DFT results

Compound  Space group  Case  Method  Result  experimental value
GaN/InGaN (18.75% In) heterostructure grown on ZnO(0001)  -  -  HSE06 + spin-orbit coupling  conduction band offset of In0.1875Ga0.8125N with respect to GaN -0.457 eV; calculated E_g(GaN) 3.036 eV; calculated E_g(In0.1875Ga0.8125N) 2.402 eV  -
monoclinic K2PdO3  C2/m, #12  -  B1WC  calculated VBM–CBM gap 2.0 eV  -
monoclinic C13SbN2H11Br2  Cm, #8  -  r2SCAN+rVV10  mean atoms-in-molecules (AIM) charge on N -1.36 e; mean atoms-in-molecules (AIM) charge on H 0.09 e; mean atoms-in-molecules (AIM) charge on C 0.12 e; mean atoms-in-molecules (AIM) charge on Sb 1.45 e; mean atoms-in-molecules (AIM) charge on Br -0.65 e  -
hexagonal W7MoSe16  P-6m2, #187  -  r2SCAN+rVV10  electron DOS mass m_de 1.7 m₀; effective density of states in the conduction band at 300 K 5.5e+19 cm^-3; ΔE to next CB 0.03 eV; effective mass of a hole (m*_h) 0.86 m₀; hole density-of-states effective mass 0.86 m₀; effective density of states in the valence band at 300 K 2e+19 cm^-3  -
tetragonal K2Na4Be2O5  P42/mnm, #136  T/K = 300  DFT-r2SCAN  third- to second-order force ratio F_3/F_2 in percent at classical thermal displacements 19; percentage share of four-phonon interactions in the scattering of heat-conducting phonons 9; percentage of lattice thermal conductivity from wave-like tunnelling 16  -
trigonal SrGe4O9  P321, #150  -  DFT-r2SCAN  hull distance 0.0 meV per atom; cohesive energy per atom 5.14 eV per atom; density 4.87 g/cm3  -
TiZn2/6H-SiC(0001) contact  -  -  DFT-r2SCAN  interfacial energy per unit area (γ_int) 1.05 J/m^2  -
rhombohedral La7Br12Cl  R-3, #148  -  r2SCAN+rVV10  hull distance 35 meV per atom; cohesive energy per atom 4.47 eV per atom; density 4.98 g/cm3  -
Sc7Si2Te2  Imm2  neutral Te vacancy, site 2b at 0 0.5 0.76, Te-rich  DFT-r2SCAN  formation energy 3.9 eV  -
ε-Bi2O3  Pccn, #56  free carriers (electrons)  r2SCAN + spin-orbit coupling  max. power factor/τ (Seebeck magnitude ≥ 100 μV/K, T = 300 K) 4.0 ×10¹⁰ W/(m K² s)  -
monoclinic Sc2AlZr2N5  C2/m, #12  -  DFT-r2SCAN  atomic volume 11 Å³ per atom  -
Cu3Au-type TiPt3  -  (111)-oriented surface, outermost layer TiPt3, subsurface TiPt3  DFT-r2SCAN  surface energy 1.8 J/m^2  -
rhombohedral NiCu4  R-3m, #166  -  DFT-r2SCAN  real part of the dielectric constant at a wavelength of 633 nm -12; ε″(633 nm) 14  -
perovskite KNiF3  -  -  revPBE  Ni spin moment 1.59 μ_B  ordered moment = 2.2 μB (cubic, for Ni, 4.2 K)
orthorhombic Ta3GaC  Cmcm, #63  -  DFT-r2SCAN  ρλ figure of merit along the worst transport axis 31.1 ×10⁻¹⁶ Ω m²  -
triclinic Sb2(HPO3)3  P-1, #2  -  DFT-r2SCAN  elastic constant C44 13.6 GPa; elastic constant C55 11.4 GPa; elastic constant C66 16.5 GPa; elastic constant C14 -4.2 GPa; elastic constant C15 6.2 GPa; elastic constant C16 -1.6 GPa  -
orthorhombic K3In4Bi4  Immm, #71  -  DFT-PBEsol  electron-phonon resistivity at 300 K along the direction of highest conductivity 48.41 μΩ·cm; resistivity anisotropy ρ_max/ρ_min 1.88; Ziman resistivity ρ_e-ph at T = 77 K 14.65 μΩ·cm; temperature coefficient of the phonon-limited resistivity at 300 K 0.337 % per K; electron momentum relaxation time at 300 K (Drude model) 7.6 fs; plasma frequency (PBEsol) 3.23 eV  -
monoclinic KZn4(BO3)3  P2/c, #13  -  DFT-r2SCAN  number of electrons in occupied 3p states per K atom 6.0; occupied K 3p band center relative to the valence band maximum -11.94 eV; number of electrons in occupied 3d states per Zn atom 9.9; occupied Zn 3d band center relative to the valence band maximum -4.37 eV; number of electrons in occupied 2p states per B atom 1.0; occupied B 2p band center relative to the valence band maximum -4.74 eV  -
orthorhombic CuAlSeS  I212121, #24  -  DFT-r2SCAN  elastic constant C44 46.2 GPa; elastic constant C55 48.0 GPa; elastic constant C66 47.6 GPa  -
tetragonal Li4AgNiO3  P4/mmm, #123  -  DFT-r2SCAN  bulk modulus K 83 GPa  -
Sr3SiCl2  Immm  (010) surface, 13.2 Å film  r2SCAN+D3(BJ)  surface ionization potential 1.7 eV  -
tetragonal CdZnGe2As4  I-4, #82  T/K = 300  DFT-r2SCAN  third- to second-order force ratio F_3/F_2 in percent at classical thermal displacements 17; percentage share of four-phonon interactions in the scattering of heat-conducting phonons 10; percentage of lattice thermal conductivity from wave-like tunnelling 1  -
orthorhombic Sm3TaO7  C2221, #20  -  DFT-r2SCAN  frequency of the highest phonon mode 862 1/cm; frequency of the uppermost LO branch as q → 0 862 1/cm; mean phonon frequency 318 1/cm; Debye temperature from the first moment of the phonon density of states 610 K; width of the widest forbidden frequency range between phonon bands 60 1/cm; E_ZPE 59.2 meV per atom  -
trigonal Cs3Hg2SnBr9  P-3m1, #164  -  r2SCAN+rVV10  volume-normalized absorption cross section of a small nanosphere in water (400–700 nm) 8.5 μm²/μm³; volume-normalized absorption cross section of a small nanosphere in water (700–1350 nm) 15 μm²/μm³  -